Simulation summary

Y₄Bi₂Sb [I4̄2d, No. 122] was studied in r²SCAN+rVV10, where its energy above hull equals 44 meV/atom, its cohesive energy equals 4.65 eV/atom, its states at Fermi level equals 0.42 per eV per atom, its unenhanced Sommerfeld coefficient equals 6.93 mJ/(mol K²), its density equals 7.38 g/cm³ and its formation energy with spin-orbit coupling equals -1.022 eV/atom.

Y₂Pd₄Ga₃Sn [P4̄m2, No. 115] was studied in r²SCAN, where its energy above hull equals 47 meV/atom, its cohesive energy equals 4.45 eV/atom, its states at Fermi level equals 0.52 per eV per atom, its unenhanced Sommerfeld coefficient equals 12.3 mJ/(mol K²), its density equals 8.15 g/cm³ and its formation energy with spin-orbit coupling equals -0.809 eV/atom.

Ca₄AgAu₂ [Cm, No. 8] was studied in r²SCAN, where its energy above hull equals 47 meV/atom, its cohesive energy equals 3.15 eV/atom, its states at Fermi level equals 0.56 per eV per atom, its unenhanced Sommerfeld coefficient equals 9.24 mJ/(mol K²), its density equals 5.47 g/cm³ and its formation energy with spin-orbit coupling equals -0.583 eV/atom.

Within r²SCAN+rVV10, In5Bi6 [Immm] is found to have an energy above hull of 97 meV/atom, a cohesive energy of 2.53 eV/atom, a states at Fermi level of 0.47 per eV per atom, an unenhanced Sommerfeld coefficient of 12.1 mJ/(mol K²), a density of 9.22 g/cm³ and a formation energy with spin-orbit coupling of 0.050 eV/atom.